DFT results

InSb
functional: PBE+D3(BJ)
unit cell volume (Z = 4): 283.0 Å³
volume per atom: 35.37 Å³

Al2GaP3 [C2/m]
functional: r²SCAN
volume of the conventional unit cell (12 atoms): 195.9 Å³
volume per atom: 16.32 Å³

MoSSe [P3̄m1]
functional: MACE-MPA-0+D3(BJ) (machine-learned potential)
unit cell volume: 114.1 Å³
number of formula units Z: 2

LaCaON [R3m]
functional: r²SCAN
volume of the conventional unit cell (hexagonal axes, 12 atoms): 198.7 Å³